Task: estimate the HSE06 result for rock-salt ZrC (Fm-3m).
Answer: volume of the conventional unit cell (8 atoms) 103.3 Å³

Task: estimate the PET-MAD-S 1.6 (machine-learned potential) result for Ga2AlN3 (Cm).
Answer: volume of the conventional unit cell 265.3 Å³, number of formula units Z 4 and volume per atom 11.05 Å³